First-principles data

Within DFT (PBEsol), fluorite-type LaH2 [Fm-3m] (+2% biaxial strain in the (001) plane) (remark: without LO-TO splitting) is found to have a top optical phonon of 948 cm-1.
Within r2SCAN meta-GGA, calcite-type iron(III) borate [R-3c] is found to have a density of 4.26 g/cm³, an energy above competing phases of 1 meV/atom and a cohesive energy of 5.99 eV/atom. When it is measured, the density is 4.28 g/cm³ (trigonal, 298 K, X-ray density).
A free-standing 2D crystal of FeRuBr6 [R3] (1L) was studied in rev-vdW-DF2 (remark: doubtful), where its cleavage energy equals 0.3 J/m2.
LiRaF3 [R-3m] was studied in r2SCAN+rVV10, where its density equals 7.23 g/cm³, its energy above competing phases equals 8 meV/atom and its cohesive energy equals 4.98 eV/atom.